Calculated properties

tetragonal barium cyanamide by r²SCAN -> E_form -0.9 eV per atom; vs experiment: BaCN2 (phase not stated): formation enthalpy = -63.6 kcal/mol, or -0.689 eV/atom (298 K)
HfWNb2N4 (P-6m2) by GGA-PBE -> cell volume per atom 11 Å^3/atom
GdRh5 (P6/mmm) by GGA-PBE -> maximum local magnetic moment 6.94 μB, saturation magnetic polarisation J_s 0.00 T, unsigned degree of spin polarisation at E_F 0.0 %
Sr2FeSb4 (C2) by r²SCAN -> E_form -0.6 eV per atom
Rb2PbGeBr6 (Pc) by GGA-PBE -> net magnetic moment μ 0.0 Bohr magnetons per atom
NaSbBr2F2 (P-1) by r²SCAN -> E_form -1.9 eV per atom
BaMg7Cd2 (P6/mmm) by r²SCAN -> density 3.47 g/cm^3, cohesive energy 1.70 eV per atom, DOS at the Fermi level 0.33 per eV per atom
sodium arsenide (P63/mmc) by r²SCAN -> theoretical min. direct gap 0.68 eV
SrCu2Ga (R-3m), (11-20) surface, 6.3 Å film by r²SCAN (remark: doubtful: it includes the strain energy of another functional's geometry) -> surface energy per unit area 1.0 J/m2
Ti3TaRe2Pd2 (P4/nmm) by GGA-PBE -> E_form -0.5 eV per atom
CeBeN2 (Cmcm) by r²SCAN -> cell volume per atom 11 Å^3/atom
LuRhH6 (F-43m) by r²SCAN -> density 6.34 g/cm^3, cohesive energy 3.45 eV per atom
NaNSiO (R3m) by GGA-PBEsol -> theoretical band gap 0.0 eV
HfGa3 (Pm-3m) by GGA-PBE -> density 9.28 g/cm^3, cohesive energy 3.92 eV per atom, DOS at the Fermi level 0.38 per eV per atom
iridium, (001)-oriented film, thickness of about 10 Å, with substitution of the outermost Ir by Co by GGA-PBE -> net magnetic moment μ 0.8 Bohr magnetons per atom
TlLaTe2 (R-3m) by r²SCAN+rVV10 -> max. Brillouin FOM (n⁷p²/ρv) 4433.8 10⁻⁹ m² s/kg, dn_avg/dP 49.89 10⁻³ per GPa, highest photoelastic stress coefficient 68.3 per TPa, maximum M_2 (longitudinal acoustic mode) 188.14 10⁻¹⁵ s³/kg
Ba3GeO (Pm-3m) by r²SCAN+rVV10 -> density 5.45 g/cm^3, formation energy ΔE_cp relative to the most competing phases 35 meV per atom, cohesive energy 4.25 eV per atom, DOS at the Fermi level 0.02 per eV per atom
DyYO2Te (P21/c), temperature: 300 by Boltzmann equation in r²SCAN -> average lattice thermal conductivity at 300 K from the Boltzmann transport equation with r2SCAN 4.49 W/m·K, smallest principal value of the lattice thermal conductivity tensor at 300 K calculated with the r²SCAN functional 1.29 W/m·K, κ_L,max/κ_L,min (r2SCAN, 300 K) 5.3, mean fractional phonon linewidth ⟨Γ/ω⟩ at T = 300 K from r²SCAN 1.5 %, fraction of the phonon thermal conductivity carried by interband tunneling at 300 K (r2SCAN BTE) 7 %
PdCuSn2 (P-3m1) by GGA-PBEsol -> electron-phonon resistivity at 300 K 9 micro-ohm cm
ZrV2B6 (R-3m) by PET-OMAD-S (machine-learned potential) -> cell volume per atom 9 Å^3/atom
K4HBr3 (Pm-3m) by GGA-PBEsol -> Debye characteristic temperature from elastic data 189.9 K
Tl2HgO2 (C2/m) by r²SCAN+rVV10 -> cell volume per atom 21 Å^3/atom
Hf2IrPt5 (P-62m), (21-30) surface by r²SCAN -> surface energy per unit area 2.3 J/m2
SmRhPb (P-62m) by r²SCAN (remark: 4f levels left out) -> theoretical band gap 0.0 eV